{"formula": "CaHfPd4P4", "sg": "C2/m", "xc": "PBE", "cell volume [Å³]": 337.9, "number of atoms in the cell": 20}
{"formula": "beta-NaFeO2", "xc": "revPBE+D3", "unit cell volume (Z = 4) [Å³]": 217.4, "volume per atom [Å³]": 13.59}
{"formula": "B3 Ba6 S12 Sb1", "sg": "P21/c", "xc": "r2SCAN", "volume of the unit cell (88 atoms) [Å³]": 2293}
{"formula": "Ba2 O6 Sn1 Zr1", "sg": "P4/mmm", "xc": "SevenNet-0 (machine-learned potential)", "volume of the unit cell (Z = 1) [Å³]": 150.4}
{"formula": "ZrTaCo4", "sg": "F-43m", "xc": "PBEsol", "cell volume V (Z = 4) [Å³]": 303.7}
{"formula": "Au2 In1 Mg4", "sg": "R-3m", "xc": "r2SCAN", "volume of the unit cell (hexagonal axes) [Å³]": 424.9, "number of formula units Z": 3}
{"formula": "Co1 Ni1 Ru1 Si2", "sg": "Pmma", "xc": "r2SCAN", "volume of the unit cell [Å³]": 123.8, "number of atoms in the cell": 10, "volume per atom [Å³]": 12.38}
{"formula": "Ag1 As1 Sr2", "sg": "Fm-3m", "xc": "PBEsol", "unit cell volume (Z = 4) [Å³]": 433.0}
{"formula": "Ir2 La5 Zn5", "sg": "C2/m", "xc": "r2SCAN", "unit cell volume [Å³]": 597.1, "number of atoms in the cell": 24}
{"formula": "Cd1 S4 Te1 Zn4", "sg": "R3m", "xc": "PBE", "unit cell volume (hexagonal axes) [Å³]": 693.6, "number of formula units Z": 3, "volume per atom [Å³]": 23.12}
{"formula": "high quartz (SiO2)", "xc": "PBEsol+D3", "cell volume V [Å³]": 123.7, "number of atoms in the cell": 9}
{"formula": "C4H6As10", "sg": "P21/c", "xc": "rVV10", "conventional cell volume [Å³]": 719.5, "number of atoms in the cell": 40}
{"formula": "Ag2 Sn2 Sr1", "sg": "P4/nmm", "xc": "r2SCAN+rVV10+SOC", "cell volume V (Z = 2) [Å³]": 250.0, "volume per atom [Å³]": 25.00}
{"formula": "Bi1 Cl6 In1 Na2", "sg": "R3", "xc": "PBEsol", "unit-cell volume (hexagonal axes) [Å³]": 862.6, "number of atoms in the cell": 30, "volume per atom [Å³]": 28.75}
{"formula": "α-CF4", "sg": "C2/c", "xc": "HSE06+D3", "remark": "doubtful: two programs disagree under rVV10", "unit cell volume [Å³]": 267.8, "number of atoms in the cell": 20}
{"formula": "Se8 Sn5", "sg": "R-3m", "xc": "r2SCAN+rVV10", "unit cell volume (hexagonal axes) [Å³]": 1063, "number of atoms in the cell": 39, "volume per atom [Å³]": 27.25}